Simulation summary

## zinc-blende GaP
PBE results
volume of the conventional unit cell: 170.4 Å³
number of formula units Z: 4
volume per atom: 21.30 Å³

## intermetallic VIr (Pmma, orthorhombic)
PBEsol results
cell volume V (Z = 2): 53.84 Å³
volume per atom: 13.46 Å³

## intermetallic Rh$_5$Zn$_4$Sn (P4/mmm, tetragonal)
r2SCAN results
unit cell volume (10 atoms): 139.7 Å³
volume per atom: 13.97 Å³

## Th$_3$Si$_3$BH$_2$ (P-62m, hexagonal)
r2SCAN results
cell volume: 168.9 Å³
number of formula units Z: 1